DFT results

B1 TeYb by r2SCAN+D4 => unit cell volume (8 atoms) 243.7 Å³
hexagonal CdSe by MS2 => unit cell volume 114.0 Å³, number of atoms in the cell 4
LaOs2Ga2C in P4/mmm by DFT (LDA) => unit cell volume 93.00 Å³, number of atoms in the cell 6
F5KTe in P4/nmm by DFT (r2SCAN) => unit cell volume 230.0 Å³, number of formula units Z 2, volume per atom 16.43 Å³
FeLiO2 in P21 by r2SCAN+U => unit cell volume 183.8 Å³, number of atoms in the cell 16, volume per atom 11.49 Å³
BInPSb in P2221 by DFT-PBEsol => unit cell volume (8 atoms) 168.3 Å³
OsScSi in P-62m by DFT-PBE => unit cell volume 139.4 Å³, number of atoms in the cell 9
SSe7Sn4 in P3m1 by rVV10 => unit cell volume 319.0 Å³, number of formula units Z 1
BiCuSn in R-3m by DFT (LDA) => unit cell volume (hexagonal axes) 419.1 Å³, number of atoms in the cell 18
Mg3Rh4Ti in P4/mmm by r2SCAN-L => unit cell volume 118.1 Å³, number of atoms in the cell 8, volume per atom 14.76 Å³
BaIn4IrRh2 in R-3m by DFT (r2SCAN) => unit cell volume (hexagonal axes) 543.1 Å³, number of atoms in the cell 24
Rb2LuSbTe4 in P2/m by DFT (r2SCAN) => unit cell volume (8 atoms) 296.6 Å³, volume per atom 37.07 Å³